First-principles data

monoclinic NpTl₂NaBr₈ (P2/m) by r2SCAN+rVV10 -> conventional cell volume 420.7 Å³, number of formula units Z 1
cubic SrBaFr₂F₆ (Fm3̄m) by PET-MAD-S 1.6 (machine-learned potential) -> volume of the conventional unit cell (40 atoms) 967.1 Å³
cubic Al₅AgS₈ (F4̄3m) by PBE+D3(BJ) -> volume of the conventional unit cell (56 atoms) 1018 Å³, volume per atom 18.19 Å³
orthorhombic RhAgGeS₄ (Imma) by GGA-PBEsol -> cell volume (Z = 4) 513.6 Å³, volume per atom 18.34 Å³
tetragonal Mn₂LaGe₂ (I4/mmm) by r²SCAN -> unit cell volume (10 atoms) 197.3 Å³
tetragonal Pt₄Pd₅Ge₄ (I4/m) by r²SCAN -> unit cell volume (Z = 2) 397.5 Å³
rhombohedral LaCaPTe (R3m) by GGA-PBEsol -> unit cell volume (hexagonal axes, 12 atoms) 346.9 Å³
orthorhombic Sn₇Co₂La₃ (Cmmm) by r²SCAN -> volume of the unit cell 593.5 Å³, number of formula units Z 2, volume per atom 24.73 Å³
rhombohedral Ti₃Na₂Cl₈ (R3m) by GGA-PBE -> unit-cell volume (hexagonal axes, 39 atoms) 865.8 Å³
Cd3SnSe2Te2 (Fmm2) by DFT-LDA -> unit cell volume 808.2 Å³, number of formula units Z 4
monoclinic zirconium germanate (P2₁/m) by SevenNet-l3i5 (machine-learned potential) -> unit cell volume (12 atoms) 143.8 Å³
BaCoN (Pnma) by r²SCAN -> volume of the unit cell (Z = 20) 1242 Å³